Simulation summary

Formula & Space group & Functional & Remark & Result \\
\hline
RhPtIn4 & P4/mmm & DFT (r2SCAN) & - & number of electrons in occupied 5p states per In atom 1.9; indium 5p band centre (filled states only, Fermi level at zero) -3.44 eV \\
Mo4IrPt3 & Amm2 & OFR2 & - & calculated band gap 0.00 eV \\
Se-Sb-As-Si glass (27 at.% Sb, 17 at.% As and 12 at.% Si, balance Se) & - & r2SCAN+rVV10 & a learned potential made the glass & high-frequency relative permittivity (ε_∞) 9.78; static relative permittivity 16.2 \\
monoclinic Au₂GeTe₂ & P2₁/c & hybrid DFT (HSE06) & - & calculated band gap 0.70 eV \\
TiTa2Si2 & P4/mbm & DFT (r2SCAN) & - & shortest Si–Si bond length 2.39 angstrom; first-neighbor distance r(Ta–Si) 2.57 angstrom; first-neighbor distance r(Ti–Si) 2.61 angstrom \\
monoclinic Na₂Ni₃(PO₄)₂(OH)₂ & C2/m & r2SCAN+U & - & E_hull 0.0 meV/atom; volumetric mass density 3.82 g/cm^3 \\
tetragonal europium(II) tungstate (EuWO₄) & I4₁/a & B3LYP & - & formation energy per atom -2.87 eV per atom \\
orthorhombic Ba₂ScSnTe₅ & Cmc2₁ & r2SCAN+rVV10 & - & partial DOS of Ba 5d states at E_F per eV and Ba atom 0.071; partial DOS of Sc 3d states at E_F per eV and Sc atom 0.21; partial DOS of Sn 5s states at E_F per eV and Sn atom 0.51; partial DOS of Sn 5p states at E_F per eV and Sn atom 0.16; partial DOS of Te 5s states at E_F per eV and Te atom 0.010; partial DOS of Te 5p states at E_F per eV and Te atom 0.28 \\
Se-Te-Ga glass (14 at.% Te and 12 at.% Ga, balance Se) & - & r2SCAN+rVV10 & a learned potential made the glass & specific heat capacity in the harmonic approximation at 500 K 0.290 J/(g K); specific heat capacity in the harmonic approximation at 600 K 0.291 J/(g K) \\
monoclinic Sr₂MgNbO₆ & C2/m & DFT-PBEsol & - & mean atomic volume 12.7 A^3/atom \\
cubic Mo₆RhAg & Pm-3 & BEEF-vdW & - & calculated band gap 0.00 eV \\
tetragonal Zr₂InGa₂ & P4/mbm & DFT (r2SCAN) & - & plasma energy 2.71 eV; rms Fermi velocity ⟨v_F²⟩^(1/2) 4.14 ×10⁵ m/s; ρλ 28.2 ×10⁻¹⁶ Ω m²; smallest intraband plasma frequency 2.23 eV; largest principal plasma frequency 3.47 eV; ρ_0λ along the best axis 16.4 ×10⁻¹⁶ Ω m² \\